* cubic BeCd3Se4 (P-43m): r²SCAN + spin-orbit coupling undoped Seebeck coefficient (900 K) -663 μV/K
* monoclinic Pb2SeO4F2 (C2/c): SevenNet-0 (machine-learned potential) volume 15.9 Å³ per atom
* monoclinic Cu3KSe2 (C2/m), electron carriers: HSE06 + spin-orbit coupling Seebeck coefficient at 600 K (doping 1e+18 per cm³) -396 μV/K, Seebeck coefficient at 600 K (doping 1e+19 per cm³) -208 μV/K, Seebeck coefficient at 600 K (doping 1e+20 per cm³) -75 μV/K
* monoclinic Sn2Ag2Te3 (P2_1/c): r²SCAN+rVV10 energy of formation -0.10 eV per atom
* tetragonal AuKSe2 (P4/mbm): r²SCAN + spin-orbit coupling (remark: The undoped crystal's own electrons and holes change the coefficient by 10 μV/K or more up to 10¹⁹ per cm³ at 900 K, and the second set's often at heavier doping and lower temperature too. Those values, of which some even have their sign reversed, hang on the gap, and on giving electrons and holes the same relaxation time. r2SCAN usually makes a gap too narrow. HSE06 gives these bands a gap of 1.60 eV) undoped conductivity over relaxation time (a, 600 K) 0.00076 ×10¹⁸ per Ω m s, undoped conductivity over relaxation time (a, 900 K) 0.029 ×10¹⁸ per Ω m s, undoped conductivity over relaxation time (c, 600 K) 0.0028 ×10¹⁸ per Ω m s, undoped conductivity over relaxation time (c, 900 K) 0.12 ×10¹⁸ per Ω m s
* triclinic MnTl2KBr6 (P-1): r²SCAN+U+rVV10 electron mass (at 3° from a) 0.97 m_e, electron mass (at 6° from [111]) 3.0 m_e, electron mass (at 8° from [01−1]) 14 m_e
* tetragonal Ga2RhRuLa (I-4m2): r2SCAN (remark: metallic, and in good metals electrons carry most of the heat) electronic thermal conductivity by Wiedemann Franz at 300 K 14 W/(m K), bulk over shear modulus 2.87, longitudinal sound speed 4.43 km/s, transverse sound speed 2.16 km/s, mean sound speed 2.43 km/s, Debye temperature 272 K, minimum lattice thermal conductivity 0.69 W/(m K)
* trigonal Al2MgGeO6 (P-3m1), biaxially strained by -2.4% in the (0001) plane: LDA computed smallest direct gap 0.617 eV